Compound; Space group; Theory; Remark; Result
tetragonal CrGaGeO6; P42nm; r2SCAN+U; -; "volume of the unit cell 171.0 Å³; number of formula units Z 2; volume per atom 9.500 Å³"
zinc-blende aluminium antimonide; -; DFT (r2SCAN); -; volume of the unit cell (8 atoms) 235.7 Å³
orthorhombic B2CrV; Amm2; PET-OMat-S (machine-learned potential); -; volume of the unit cell (8 atoms) 69.48 Å³
orthorhombic Ga6PSb5; Pmmm; DFT (PBEsol); -; "volume of the unit cell 256.3 Å³; number of formula units Z 1"
cubic Bi2O6RbSr; Fm-3m; DFT (PBE); -; "volume of the unit cell 642.0 Å³; number of formula units Z 4"
tetragonal PtTa; P4/mmm; EAM (force field); doubtful: it relaxed to a cell whose proportions differ from the given one's by over 8%; "volume of the unit cell 33.16 Å³; number of formula units Z 1; volume per atom 16.58 Å³"
monoclinic AgCrPS5; C2/m; r2SCAN+rVV10; -; "volume of the unit cell 668.8 Å³; number of atoms in the cell 32; volume per atom 20.90 Å³"
orthorhombic Ca4Ge3Pt; Imm2; DFT (r2SCAN); -; "volume of the unit cell 395.0 Å³; number of atoms in the cell 16"
orthorhombic BiGa2Sr2; Cmmm; MACE-MPA-0 (machine-learned potential); -; "volume of the unit cell 300.6 Å³; number of formula units Z 2"
monoclinic C17H16Br2N2; P21; r2SCAN+rVV10; -; volume of the unit cell (Z = 2) 738.5 Å³
tetradymite-type Bi2Se2Te; -; r2SCAN+D4; -; "volume of the unit cell (hexagonal axes) 468.8 Å³; number of atoms in the cell 15"
LaGa2; P6/mmm; DFT (PBEsol); -; "volume of the unit cell 69.15 Å³; number of formula units Z 1; volume per atom 23.05 Å³"
monoclinic BrI3Ta; C2/m; HSE06+D3; -; "volume of the unit cell 725.6 Å³; number of atoms in the cell 20"
monoclinic GaLi3Zn; P21/m; DFT (r2SCAN); -; volume of the unit cell (Z = 2) 149.2 Å³
orthorhombic RuScSn2; Cmce; DFT (r2SCAN); -; "volume of the unit cell 698.2 Å³; number of formula units Z 8; volume per atom 21.82 Å³"
tetragonal Ag3CuSc2; P4mm; SevenNet-0 (machine-learned potential); -; volume of the unit cell (6 atoms) 109.1 Å³
tetragonal Ir4Sc3Zn; P4/mmm; DFT (r2SCAN); -; volume of the unit cell (8 atoms) 126.1 Å³
LaClAt2; R3m; HSE06+D3; -; "volume of the unit cell (hexagonal axes) 480.0 Å³; number of formula units Z 3; volume per atom 40.00 Å³"
h-boron nitride; P63/mmc; DFT (LDA); -; "volume of the unit cell 34.30 Å³; number of formula units Z 2"
hexagonal Ba2HgO3; P-6m2; r2SCAN+rVV10; -; "volume of the unit cell 132.8 Å³; number of atoms in the cell 6"
Mg5BiSb2; Immm; r2SCAN+rVV10; -; "volume of the unit cell 402.1 Å³; number of formula units Z 2"
rhombohedral GaMg2O6Sb; R3; hybrid DFT (HSE06); -; "volume of the unit cell (hexagonal axes, 30 atoms) 315.0 Å³; volume per atom 10.50 Å³"
monoclinic CdLiNaS4Sn; Pc; HSE06+D3; -; "volume of the unit cell 377.4 Å³; number of formula units Z 2"
tetragonal PoSnTh; I4/mmm; r2SCAN+rVV10; -; volume of the unit cell (Z = 4) 369.6 Å³
triclinic Ba3Fe3N5; P-1; DFT (r2SCAN); -; "volume of the unit cell 372.0 Å³; number of atoms in the cell 22"
LiPu2Br6; P-31m; r2SCAN+rVV10; -; "volume of the unit cell (Z = 1) 288.5 Å³; volume per atom 32.06 Å³"
monoclinic C14H24Sn2; C2/m; rVV10; -; volume of the unit cell (Z = 2) 837.3 Å³
Na7Mn2Sb5; P21/m; DFT (PBE); -; volume of the unit cell (Z = 2) 754.9 Å³
Zr2CO; P63/mmc; DFT (r2SCAN); -; "volume of the unit cell 102.6 Å³; number of atoms in the cell 8"
monoclinic CHgP2; P21/c; rVV10; -; "volume of the unit cell 377.8 Å³; number of atoms in the cell 16; volume per atom 23.61 Å³"
cubic Ni2O4Pb; Fd-3m; hybrid DFT (HSE06); -; volume of the unit cell (56 atoms) 653.1 Å³
BaBi2O6; P-31m; DFT (r2SCAN); -; "volume of the unit cell 157.3 Å³; number of formula units Z 1"